r2SCAN meta-GGA run on Mg8AgZn2 in #12 (remark: metallic, and in good metals electrons carry most of the heat) finished: Pugh's ratio B/G = 1.89, longitudinal elastic wave velocity (vl) = 4.97 km s⁻¹, vt = 2.77 km s⁻¹, Debye-averaged speed of sound = 3.08 km s⁻¹, Debye temperature = 339 K, lower limit of lattice thermal conductivity = 0.80 W/m-K
r2SCAN meta-GGA run on HfNb2P in #63 (remark: metallic, and in good metals electrons carry most of the heat) finished: Pugh's ratio B/G = 1.84, longitudinal elastic wave velocity (vl) = 5.74 km s⁻¹, vt = 3.22 km s⁻¹, Debye-averaged speed of sound = 3.59 km s⁻¹, Debye temperature = 412 K, lower limit of lattice thermal conductivity = 1.0 W/m-K
HSE06 hybrid DFT run on SrSc2In3 in #123, neutral V_Sc defect, 24-atom cell, chemical potentials of the pure elements (remark: doubtful: it includes the strain energy of another functional's geometry) finished: E_f = 0.94 eV
r2SCAN+rVV10 run on CsAs4O6Br in #191 finished: me* (∥ ab) = 0.35 m0, c-axis electron effective mass = 1.1 m0
r2SCAN meta-GGA run on Ti3RuTe6 in #148 finished: spontaneous magnetization = 0.091 T, degree of spin polarisation at the Fermi energy = 23 %
r2SCAN meta-GGA run on (001)-oriented Ir8Pd3Hg3CdGa9 surface in #25 finished: E_surf = 0.36 J m⁻²
HSE06 hybrid DFT run on Cu2CdSnTe3.6Se0.4 in #121, disordered solid solution finished: theoretical band-gap energy (incl. SOC) = 0.50 eV, theoretical bandgap bowing coefficient b = 0.36 eV, SOC-corrected bandgap bowing parameter = 0.29 eV
r2SCAN meta-GGA run on SrCdP2O7 in P21/c finished: energy separation ΔE to the next valence band = 0.00 eV